Calculated properties

Task: estimate the HSE result for electrons in TlTbTe2 [R-3m].
Answer: maximum S²σ/τ at room temperature 26 ×10¹⁰ W/(m K² s), maximum S²σ/τ at 600 K 55 ×10¹⁰ W/(m K² s) and maximum S²σ/τ at 900 K 79 ×10¹⁰ W/(m K² s)

Q: What does r2SCAN+SOC give for electron carriers in 1T-SnSeS (remark: The undoped crystal's own electrons and holes change the coefficient by 10 μV/K or more up to 10¹⁸ per cm³ at 900 K, and the second set's often at heavier doping and lower temperature too. Those values hang on the gap, and on giving electrons and holes the same relaxation time. r2SCAN usually makes a gap too narrow. HSE06 gives these bands a gap of 1.48 eV)?
A: The maximum S²σ/τ at room temperature is 19 ×10¹⁰ W/(m K² s), the maximum S²σ/τ at 600 K is 46 ×10¹⁰ W/(m K² s) and the maximum S²σ/τ at 900 K is 74 ×10¹⁰ W/(m K² s).